First-principles data

| Crystal | Space group | System | Theory | Remark | Result |
|---|---|---|---|---|---|
| orthorhombic Y-Mn-Fe compound YMn₁₀Fe₂ | C222₁ | - | DFT (r2SCAN) | - | electrons per atom (filled shells, Y 4d) 2.4; band centre from the Fermi level (filled shells, Y 4d) -2.20 eV; electrons per atom (filled shells, Mn 3d) 5.6; band centre from the Fermi level (filled shells, Mn 3d) -3.13 eV; electrons per atom (filled shells, Fe 3d) 6.8; band centre from the Fermi level (filled shells, Fe 3d) -2.24 eV |
| La8Ga2Sn | C2/m | - | DFT (r2SCAN) | - | reflectance (450 nm) 62 %; reflectance (550 nm) 62 %; reflectance (633 nm) 63 %; reflectance (650 nm) 63 % |
| orthorhombic Ca₂MgSb₂ (calcium magnesium antimonide) | Cmc2₁ | electrons in the conduction band | HSE06 + SOC | - | Seebeck coefficient at 300 K (doping 1e+18 per cm³) -382 μV/K; Seebeck coefficient at 300 K (doping 1e+19 per cm³) -194 μV/K; Seebeck coefficient at 300 K (doping 1e+20 per cm³) -58 μV/K |
| orthorhombic Ga₅P₃Se₃ | Pmm2 | P_Se, Wyckoff position 2h (0.5, 0.34, 0.73) | r2SCAN with HSE06 band edges | further charges may be stable | transition level above valence band (0/-1) 0.38 eV; transition level below conduction band (0/-1) 1.22 eV |
| monoclinic Rb₂ReI₄Br₂ | C2/m | - | hybrid DFT (HSE06) | - | computed least direct gap 2.27 eV |
| Ni3Cu2Zn4 | C2/m | - | DFT (r2SCAN) | - | shear modulus 51.3 GPa; Young's modulus 139 GPa; Poisson ratio 0.35; density 8.84 g/cm³; hydrostatic bulk modulus 159 GPa; universal anisotropy index 4.8 |
| orthorhombic FeTa₂Se₅ (iron tantalum selenide) | Cmcm | - | r2SCAN+rVV10 | - | elastic constant (C11) 94.0 GPa; elastic constant (C12) 13.7 GPa; elastic constant (C13) 19.0 GPa; elastic constant (C22) 39.7 GPa; elastic constant (C23) 15.6 GPa; elastic constant (C33) 142 GPa |
| rhombohedral Co₃AuSb₁₂ (cobalt gold antimonide) | R-3 | - | r2SCAN+rVV10 | - | sizes of spin moments (with spin-orbit coupling, Co) 0.40 μB; net spin moment (with spin-orbit coupling) 1.14 μB per formula unit |
| monoclinic TaVO₄ (tantalum vanadium oxide) | P2/c | for T = 600 K | r2SCAN+U | - | lattice thermal conductivity 5.7 W/(m K); isotopically pure lattice thermal conductivity 5.7 W/(m K); lattice thermal conductivity in 100 nm grains 4.3 W/(m K); lattice thermal diffusivity 1.7 mm²/s; isochoric heat capacity 3.48 MJ/(m³ K); heat capacity weighted anharmonic linewidth percent of frequency 3.4 |
| cubic EuRh₃C (europium rhodium carbide) | Pm-3m | - | DFT (r2SCAN) | - | reflectance (450 nm) 49 %; reflectance (550 nm) 55 %; reflectance (633 nm) 54 %; reflectance (650 nm) 54 % |
| La2Sc2Sb3Te | R-3m | - | DFT (r2SCAN) | - | volume 29.9 Å³/atom |
| Ti₂AlC MAX phase | P6₃/mmc | - | optB86b-vdW | - | density of states within about 0.4 eV of the Fermi level 0.408 states/eV per atom |